Simulation summary

crystal, symmetry, theory, result
SrLaY2Ru, "P4/mmm, tetragonal", r2SCAN meta-GGA, first-neighbor distance r(La–Ru) 2.79 Å; first-neighbor distance r(Y–Ru) 2.79 Å; first-neighbor distance r(Sr–La) 3.94 Å
C24H20Br2O6, "P-1, triclinic", r²SCAN+rVV10, first-neighbor distance r(C–H) 1.08 Å; first-neighbor distance r(C–O) 1.21 Å; nearest-neighbour spacing d(C–C) 1.38 Å; first-neighbor distance r(C–Br) 1.89 Å
TlHoF6, R-3, r2SCAN meta-GGA, first-neighbor distance r(Ho–F) 2.16 Å; first-neighbor distance r(Tl–F) 2.16 Å
PbEr2S4, "Pnma, orthorhombic", r2SCAN meta-GGA, first-neighbor distance r(Er–S) 2.66 Å; first-neighbor distance r(Pb–S) 2.99 Å
V6IrPd, Pm-3, r2SCAN meta-GGA, nearest-neighbour spacing d(V–V) 2.36 Å; first-neighbor distance r(V–Ir) 2.66 Å; first-neighbor distance r(V–Pd) 2.67 Å
Tl2ZnGeS4, I-42m, r²SCAN+rVV10, first-neighbor distance r(Ge–S) 2.24 Å; first-neighbor distance r(Zn–S) 2.38 Å; nearest-neighbour spacing d(Tl–Tl) 3.11 Å
TmRu4B4, "I41/acd, tetragonal", r2SCAN meta-GGA, nearest-neighbour spacing d(B–B) 1.79 Å; first-neighbor distance r(Ru–B) 2.12 Å; first-neighbor distance r(Tm–Ru) 2.89 Å
Ba12Ag6Au, "R-3, rhombohedral", r2SCAN meta-GGA, first-neighbor distance r(Ba–Au) 3.22 Å; first-neighbor distance r(Ba–Ag) 3.31 Å
Ti6RhC4, Cmcm, r2SCAN meta-GGA, first-neighbor distance r(Ti–C) 2.07 Å; first-neighbor distance r(Ti–Rh) 2.46 Å
La4Ni3Au, "Pmm2, orthorhombic", r2SCAN meta-GGA, nearest-neighbour spacing d(Ni–Ni) 2.73 Å; first-neighbor distance r(La–Ni) 2.82 Å; first-neighbor distance r(Ni–Au) 2.84 Å
hexavanadium tridecaoxide, "C2/m, monoclinic", r²SCAN+U, first-neighbor distance r(V–O) 1.64 Å
Sr2Ir3InGa4, P-4m2, r2SCAN meta-GGA, first-neighbor distance r(Ir–Ga) 2.52 Å; first-neighbor distance r(In–Ga) 2.67 Å; first-neighbor distance r(Sr–Ga) 3.27 Å
Hf8Bi, "I4/mmm, tetragonal", r2SCAN meta-GGA, nearest-neighbour spacing d(Hf–Hf) 3.00 Å; first-neighbor distance r(Hf–Bi) 3.20 Å
β-LiSn, -, r2SCAN meta-GGA, nearest-neighbour spacing d(Li–Li) 2.94 Å; first-neighbor distance r(Li–Sn) 3.01 Å; nearest-neighbour spacing d(Sn–Sn) 3.01 Å
Ca3C3Se, "P3m1, trigonal", r2SCAN meta-GGA, nearest-neighbour spacing d(C–C) 1.32 Å; first-neighbor distance r(Ca–C) 2.34 Å; first-neighbor distance r(Ca–Se) 2.83 Å
Fr3AuCl2, Immm, r²SCAN+rVV10, first-neighbor distance r(Fr–Cl) 3.52 Å; first-neighbor distance r(Fr–Au) 3.55 Å